Calculated properties

crystal, symmetry, system, theory, remark, result
CuP4N7, Pmn2_1, electrons in the conduction band, HSE06 + SOC, -, peak τ-scaled power factor σS²/τ at 300 K 26 ×10¹⁰ W/(m K² s); peak τ-scaled power factor σS²/τ at 600 K 44 ×10¹⁰ W/(m K² s); peak τ-scaled power factor σS²/τ at 900 K 50 ×10¹⁰ W/(m K² s)
Al8SbAs7, F-43m, "Sb on Al's site, site 16e at 0.62 0.62 0.62, in the growth that favours it most", r2SCAN with HSE06 band edges, further charges may be stable, formation energy with the Fermi level at midgap 2.01 eV
Nb18P3O50, P1, -, r2SCAN meta-GGA, -, density of states at the Fermi energy 0.13 per eV per atom
K2NiF4-type K2CoF4(001), -, t_film = 6.5 Å, DFT (PBEsol), -, computed bandgap 0.0 eV